{"compound": "LiZnPO4", "space_group": "Cc, monoclinic", "method": "PBEsol", "ε(0)": 5.9}
{"compound": "CuAl3P2Se2", "space_group": "P-4m2", "method": "r2SCAN", "ε(0)": 9.2}